Calculated properties

compound  symmetry  system  method  surface energy σ [J/m^2]
(2-1-12)-oriented Zr6CN surface  P-31c, #163  a half-occupied layer of C termination above 2 Zr  r2SCAN  1.9